Within PBEsol+D3(BJ), Br₁₄C₂₀N₄ (P1̄, #2) (at p = 3 GPa) is found to have an effective mass of electrons of 1.50 m_e.

Y2O2Te (P-3m1) was studied in r2SCAN, where its effective mass of electrons equals 0.63 m_e.

AgS₄YZr (Imma, #74) was studied in r2SCAN, where its effective mass of electrons equals 0.44 m_e.

Within AM05, AlB₅N₄P₂ (R3, #146) (biaxially strained by -1% in the (0001) plane) is found to have an effective mass of electrons of 0.69 m_e.

Within LDA, Rb2LuGaBrCl5 (P1) is found to have an effective mass of electrons of 0.68 m_e.

AgScTe2 (R3m) was studied in r2SCAN+rVV10, where its effective mass of electrons equals 0.60 m_e.

BaMg₅Sb₄ (P3̄m1, #164) was studied in r2SCAN+rVV10, where its effective mass of electrons equals 0.33 m_e.

Within rMGGAC, Ag₂GeS₃ (Cc, #9) (biaxially strained by +3% in the (001) plane) is found to have an effective mass of electrons of 0.21 m_e.

Within r2SCAN, Gd₆O₁₂Te (R3̄, #148) is found to have an effective mass of electrons of 0.90 m_e.

CuGaO₄Pt (Imma, #74) was studied in r2SCAN, where its effective mass of electrons equals 0.66 m_e.

Within r2SCAN+rVV10, C₁₀H₁₀F₂O₄S₂ (P1̄, #2) is found to have an effective mass of electrons of 4.70 m_e.

RaTe₂ (I4/mcm, #140) was studied in r2SCAN+rVV10, where its effective mass of electrons equals 0.42 m_e.

Within r2SCAN+U, CaMg₆NiO₈ (P4/mmm, #123) is found to have an effective mass of electrons of 3.10 m_e.

CdGeIrO₆ (P3̄1c, #163) was studied in r2SCAN, where its effective mass of electrons equals 1.80 m_e.

LiS₂Y (P3̄m1, #164) was studied in PBEsol, where its effective mass of electrons equals 0.55 m_e.

Within r2SCAN+rVV10, CuI₄KLi₂ (I4̄2m, #121) is found to have an effective mass of electrons of 0.33 m_e.